{"formula": "AgAlTe2(101)/InBr(110)", "xc": "r2SCAN+rVV10 with HSE06 band edges", "barrier height for holes going from the film to the substrate [eV]": -0.04, "barrier height for electrons going from the substrate to the film [eV]": 0.62}
{"formula": "Pnma TaVO5(100) on P63/mmc K3As(10-10)", "xc": "r2SCAN+rVV10 with HSE06 band edges", "barrier height for holes going from the film to the substrate [eV]": -2.88, "barrier height for electrons going from the substrate to the film [eV]": -0.112}